First-principles data

Calculations on PdPtGe (#216) with DFT-r2SCAN yield an energy above the hull (EAH) of 54 meV per atom, an atomization energy per atom of 5.00 eV per atom, a density of states at the Fermi level of 0.50 per eV per atom, an unrenormalized Sommerfeld coefficient γ_0 of 3.51 mJ/(mol K²), a density ρ of 12.58 g/cm³ and a formation energy with SOC of -0.419 eV per atom.
With DFT-r2SCAN, we obtain for LaAgZn2 (#63) an energy above the hull (EAH) of 18 meV per atom, an atomization energy per atom of 2.76 eV per atom, a density of states at the Fermi level of 0.61 per eV per atom, an unrenormalized Sommerfeld coefficient γ_0 of 5.72 mJ/(mol K²) and a density ρ of 7.52 g/cm³.